DFT results

We ran rev-vdW-DF2 on rhombohedral Ti2Si3C3Sn2 (R3m, rhombohedral) and found that its unit-cell volume (hexagonal axes) is 463.6 Å³ and its number of atoms in the cell is 30.